{"formula": "NaCl-type ThC", "xc": "r²SCAN", "magnetization M [μB/atom]": 0.00}
{"formula": "NiMn2Cl6", "sg": "Pnnm", "xc": "r2SCAN+U", "magnetization M [μB/atom]": 0.00}
{"formula": "CoNiGe2", "sg": "P4/mmm", "xc": "LDA", "magnetization M [μB/atom]": 0.04}
{"formula": "hexagonal Mg₂Ti₃B₂O₄", "sg": "No. 187", "xc": "r²SCAN", "magnetization M [μB/atom]": 0.00}
{"formula": "orthorhombic CuNbS₂", "sg": "No. 62", "xc": "r²SCAN", "magnetization M [μB/atom]": 0.00}
{"formula": "tetragonal KMnF₃", "sg": "No. 123", "xc": "LDA", "magnetization M [μB/atom]": 0.00}
{"formula": "orthorhombic TlSH", "sg": "No. 63", "xc": "r2SCANh", "magnetization M [μB/atom]": 0.00}
{"formula": "monoclinic CaCd₂AsP", "sg": "No. 10", "xc": "HSEsol", "magnetization M [μB/atom]": 0.00}
{"formula": "wurtzite MgTe", "xc": "r²SCAN", "magnetization M [μB/atom]": 0.00}
{"formula": "orthorhombic BPS₄", "sg": "No. 23", "xc": "r2SCAN+rVV10", "magnetization M [μB/atom]": 0.00}
{"formula": "cubic MoCoAgCu", "sg": "No. 216", "xc": "GGA-PBEsol", "magnetization M [μB/atom]": 0.22}
{"formula": "cubic RbCdF3", "sg": "Pm-3m", "xc": "PBE0", "magnetization M [μB/atom]": 0.00}